Calculated properties

Mg2RhIrO6 (space group No. 146); r²SCAN; S_vib at 50 K 6 J/(mol K); S_vib at 100 K 30 J/(mol K); S_vib at 200 K 99 J/(mol K); S_vib at 298 K 164 J/(mol K); S_vib at 600 K 312 J/(mol K); S_vib at 1000 K 433 J/(mol K)